When stibnite diantimony trisulfide in Pnma is calculated with r²SCAN+D3(BJ), the volume of the unit cell (20 atoms) is 492.2 Å³ and the volume per atom is 24.61 Å³.
When Xe in Fm-3m is calculated with PET-MAD-S 1.6+D3(BJ) (machine-learned potential), the conventional cell volume (4 atoms) is 235.9 Å³ and the volume per atom is 58.96 Å³.
When Cs2PbCdF6 in Fm-3m is calculated with r²SCAN+rVV10, the unit-cell volume (40 atoms) is 791.2 Å³.
We ran PBE on YAlN2 in R3m and found that its unit cell volume (hexagonal axes, 12 atoms) is 173.1 Å³ and its volume per atom is 14.42 Å³.
When monoclinic NbO(PO4) in P21/c is calculated with HSE06, the unit cell volume is 809.2 Å³ and the number of formula units Z is 8.
When ordered In0.5Ga0.5As0.5Sb0.5 in P4mm is calculated with PBEsol, the unit-cell volume is 100.7 Å³ and the number of atoms in the cell is 4.
We ran r2SCAN on Y2FeSbO7 in Imma and found that its unit cell volume is 535.5 Å³ and its number of atoms in the cell is 44.
When Au2AgPd7Sn2 in Cm is calculated with r2SCAN, the unit-cell volume is 394.7 Å³ and the number of formula units Z is 2.
When Cd2SiTe4 in I-42m is calculated with r2SCAN, the volume of the unit cell (Z = 2) is 489.0 Å³.
When PaS in Fm-3m is calculated with r2SCAN, the volume of the unit cell is 168.1 Å³ and the number of atoms in the cell is 8.
We ran r2SCAN on Lu2SbBi in R-3m and found that its unit cell volume (hexagonal axes) is 346.7 Å³ and its number of formula units Z is 3.
When Cs2K2OI2 in I4/mmm is calculated with HSE06, the cell volume V (Z = 2) is 576.7 Å³.